Computed values

Crystal, Space group, Theory, Result
tetragonal Cu2PtPd6, P42/mnm, r2SCAN, conventional cell volume 257.6 Å³; number of formula units Z 2
hexagonal Cu2Ba, P6/mmm, mBEEF, conventional cell volume 75.29 Å³; number of formula units Z 1
rhombohedral Cd2Zr5C3, R-3m, PBEsol, conventional cell volume (hexagonal axes) 504.9 Å³; number of formula units Z 3; volume per atom 16.83 Å³
orthorhombic Zn6AuCu2Ta3, Cmmm, r2SCAN, conventional cell volume 352.2 Å³; number of formula units Z 2; volume per atom 14.67 Å³
AlGaTeSe2, Cm, LDA, conventional cell volume (10 atoms) 243.6 Å³
trigonal PdK2C2, P-3m1, PBEsol, conventional cell volume 117.3 Å³; number of formula units Z 1
monoclinic Rb2Te2, P2/m, r2SCAN+rVV10, conventional cell volume 464.9 Å³; number of atoms in the cell 12
tetragonal Ga4AlCu3Ca2, P-4m2, PET-OMat-S (machine-learned potential), conventional cell volume (10 atoms) 183.5 Å³; volume per atom 18.35 Å³
orthorhombic PbW2P, Cmm2, PET-OMAD-S (machine-learned potential), conventional cell volume 138.6 Å³; number of formula units Z 2
tetragonal Fe2CrB2, P4/mbm, PBE, conventional cell volume 87.60 Å³; number of formula units Z 2
Hf3TiCN3, Amm2, HSE06, conventional cell volume 180.8 Å³; number of atoms in the cell 16
orthorhombic AlMo2Ti, Ama2, EAM (force field), conventional cell volume (16 atoms) 270.6 Å³
tetragonal PbTl4Te3, I4/mcm, PET-MAD-S 1.6 (machine-learned potential), conventional cell volume 1069 Å³; number of formula units Z 4; volume per atom 33.42 Å³
tetragonal Zn3GaCu2, P-4m2, HSE06, conventional cell volume 96.75 Å³; number of formula units Z 1
HfNbRh6, P4/mmm, r2SCAN+SOC, conventional cell volume (Z = 1) 117.7 Å³
TeCl3F3, R3m, r2SCAN+D4, "conventional cell volume (hexagonal axes, 21 atoms) 517.0 Å³"